{"formula": "TaMoN2", "sg": "P4/mmm", "xc": "DFT-LDA", "unit cell volume [Å³]": 39.80, "number of atoms in the cell": 4}
{"formula": "CeThO4", "sg": "P-3m1", "xc": "r2SCAN+rVV10", "unit-cell volume [Å³]": 415.5, "number of formula units Z": 5}
{"formula": "V9Ti2Re", "sg": "Cmmm", "xc": "r2SCAN meta-GGA", "conventional cell volume [Å³]": 333.8, "number of atoms in the cell": 24, "volume per atom [Å³]": 13.91}
{"formula": "Mg2GeSiP4", "sg": "I-4", "xc": "PET-OMat-S (machine-learned potential)", "cell volume [Å³]": 350.3, "number of formula units Z": 2}
{"formula": "Y2PtAg", "sg": "Amm2", "xc": "r2SCAN+SOC", "unit cell volume [Å³]": 185.3, "number of atoms in the cell": 8}
{"formula": "YLuZrP3", "sg": "Cmcm", "xc": "PET-OMat-S (machine-learned potential)", "unit cell volume (24 atoms) [Å³]": 494.7, "volume per atom [Å³]": 20.61}
{"formula": "Al5N2As3", "sg": "Cm", "xc": "r2SCAN meta-GGA", "cell volume V (Z = 2) [Å³]": 336.2}
{"formula": "KRbSn2S2O", "sg": "C2/m", "xc": "DFT (PBEsol)", "conventional cell volume (14 atoms) [Å³]": 424.7}
{"formula": "VSiCSn", "sg": "Pmm2", "xc": "r2SCAN meta-GGA", "volume of the unit cell (8 atoms) [Å³]": 145.0}
{"formula": "V6CSb", "sg": "R-3", "xc": "MACE-MPA-0 (machine-learned potential)", "volume of the unit cell (hexagonal axes, 24 atoms) [Å³]": 321.4}
{"formula": "ordered CdS0.4Se0.6", "sg": "I4/mmm", "xc": "r2SCAN meta-GGA", "volume of the conventional unit cell (20 atoms) [Å³]": 440.9}
{"formula": "low-cristobalite AlPO4", "sg": "C2221", "xc": "r2SCAN meta-GGA", "unit cell volume [Å³]": 351.4, "number of atoms in the cell": 24}